When KRbS in P42/mmc is calculated with GGA-PBEsol, the elastic tensor component C13 is 11.64 GPa, the elastic tensor component C33 is 33.64 GPa, the elastic tensor component C44 is 6.85 GPa, the Poisson's ratio (Hill) is 0.307, the longitudinal wave velocity of the polycrystalline aggregate is 3.506 km s⁻¹ and the transverse acoustic velocity v_T in polycrystalline form is 1.851 km s⁻¹.
We ran r²SCAN on ScHf2Zn9 in R-3m and found that its electron occupation of the 3d subshell per scandium atom is 2.2, its occupied Sc 3d band center relative to the Fermi level is -1.53 eV, its electron occupation of the 5d subshell per hafnium atom is 3.7, its occupied Hf 5d band center relative to the Fermi level is -1.82 eV, its electron occupation of the 3d subshell per zinc atom is 10 and its occupied Zn 3d band center relative to the Fermi level is -7.61 eV.